We ran DFT-r2SCAN on VRbF4 (No. 127) (remark: the magnetic order is undecided) and found that its magnetic moment per formula unit is 2.00 μB.
When Mo3Cr2O12 (No. 148) is calculated with r2SCAN+U, the net moment is 0.00 μB/formula unit.
We ran r2SCAN+rVV10 on Sc4TeS2 (No. 63) and found that its net moment is 0.00 μB/formula unit.
We ran DFT-r2SCAN on Ni2Pb2O7 (No. 227) and found that its net magnetic moment is 1.95 μB/formula unit.
We ran DFT-r2SCAN on FeCu4As2O10 (No. 2) (remark: another spin order may be lower) and found that its magnetic moment per formula unit is 2.01 μB.
We ran DFT-r2SCAN on tetragonal Nb5Ge3 and found that its total spin moment is 0.00 μB/formula unit.
When WOSBr6 (C2) is calculated with r2SCAN+rVV10, the total magnetic moment is 0.00 μB/formula unit.
We ran DFT-r2SCAN on Cu11Pd3Ni4Co6 (No. 139) (remark: the magnetic order is undecided) and found that its net magnetic moment is 13.62 μB per formula unit.